Calculated properties

Formula  Symmetry  System  Functional  Result
Pb2AgCuS2F2  P-4m2  -  DFT (r2SCAN)  hole conductivity effective mass (directional harmonic mean) 0.940 mₑ
La4PtCTe2  R-3m  -  DFT (r2SCAN)  atomic volume 29.1 A^3/atom
Cr3Mo3Ge2  R32  1 + 1 superlattice  DFT-PBEsol  atomic volume 13.3 A^3/atom
Rb2Zn2OSe2  C2/m  +2% uniaxial strain along [100], other dimensions held  DFT-PBEsol  wavenumber of the lowest-lying optical phonon at the Brillouin zone centre (negative if imaginary) 65.77 1/cm; direction-averaged optical dielectric constant 4.906; direction-averaged n(0) 2.215